Q: What does DFT (r2SCAN) give for trigonal Ba₃Ge₆N₄O₉ (P3)?
A: The bulk-to-shear modulus ratio is 1.85, the compressional wave velocity is 5.07 km/s, the shear-wave speed cs is 2.84 km/s, the Debye velocity is 3.16 km/s, the characteristic Debye temperature Θ is 376 K and the minimum lattice thermal conductivity κ_min is 0.96 W/m-K.

Task: estimate the r²SCAN+U with the gap of HSE06, with independent particles result for sillenite Bi₂₅FeO₄₀ (P23).
Answer: film extinction coefficient at 248 nm 0.73 and thin-film refractive index (n) at λ = 248 nm 3.01

Task: estimate the hybrid DFT (HSE06) result for monoclinic CsI₅Zn₂ (C2).
Answer: a 12.82 Å, b lattice parameter 6.483 Å, c 8.787 Å, density ρ 4.125 g/cm3, average nearest-neighbor distance ⟨dNN⟩ 2.780 Å and lattice angle β of the conventional cell 98.05 deg

Task: estimate the r²SCAN+rVV10 result for CdS (110) [F4̄3m] covered by Ge₃N₄ (101̄0) [P31c].
Answer: interface separation energy 1.38 J/m², minimum atom–atom distance between film and substrate 2.18 Å and interfacial dipole -0.237 eV

Task: estimate the r²SCAN+U result for rhombohedral Cr₂GeNiO₆ (R3) (evaluated at temperature T = 300 K).
Answer: frequency at 50% cumulative lattice thermal conductivity for 100 nm grains 128 cm⁻¹ and frequency at 90% cumulative lattice thermal conductivity for 100 nm grains 264 cm⁻¹

Q: What does DFT (r2SCAN) give for orthorhombic Ta₁₄TiW (Cmmm)?
A: The ρλ product along the least favorable axis is 8.09 ×10⁻¹⁶ Ω m² and the current spin polarization is 6 %.

Q: What does r²SCAN+rVV10 with dielectric-dependent hybrid r²SCAN band edges give for a CdS (100) [F4̄3m]/MgGeP₂ (001) [I4̄2d] heterostructure (remark: not checked against measurements)?
A: The VBO (CdS relative to MgGeP₂) is -0.72 eV and the CBO (CdS relative to MgGeP₂) is -0.38 eV.

Task: estimate the vdW-DF3-opt2 result for rhombohedral Rh₅Sn (R32).
Answer: volume per atom 15 Å^3/atom

Q: What does DFT (r2SCAN) give for orthorhombic ordered K₀.₅Li₀.₅C (Pmmn)?
A: The E_f is 0.0 eV/atom.

Task: estimate the r²SCAN+rVV10 with HSE06 band edges result for a vacancy on the S sublattice (V(S)) in tetragonal Mg₄SSe₂Te (P4̄m2).
Answer: number of unpaired electrons (q = +2) 0.00, number of unpaired electrons (q = +1) 1 and number of unpaired electrons (q = 0) 0.00

Q: What does DFT (r2SCAN) give for TiMo4 (R-3m)?
A: The optical absorption per unit volume of a small spherical particle in water between 400 and 700 nm is 9.7 μm²/μm³ and the optical absorption per unit volume of a small spherical particle in water between 700 and 1350 nm is 3.2 μm²/μm³.

Q: What does optB88-vdW give for Pb2HgSeTe2 (Imm2)?
A: The calculated Eg is 0.0 eV.